Calculated properties

Ba₄P₃ (barium phosphide) [Pbam] by r2SCAN+rVV10 → minimum P–P interatomic distance 2.26 angstrom, minimum barium–phosphorus bond distance d_min 3.10 angstrom
Cs3Pu2Br9 [P-3m1] by r2SCAN+U → minimum plutonium–bromine bond distance d_min 2.78 angstrom, minimum cesium–bromine bond distance d_min 3.92 angstrom
LaPuBr₅ (lanthanum plutonium bromide) [P2₁/m] by r2SCAN+rVV10 → minimum lanthanum–bromine bond distance d_min 2.98 angstrom, minimum plutonium–bromine bond distance d_min 3.01 angstrom
Na₃Pd₃RhO₈ (sodium palladium rhodium oxide) [C2/m] by r²SCAN → minimum palladium–oxygen bond distance d_min 2.00 angstrom, minimum rhodium–oxygen bond distance d_min 2.06 angstrom, minimum sodium–oxygen bond distance d_min 2.21 angstrom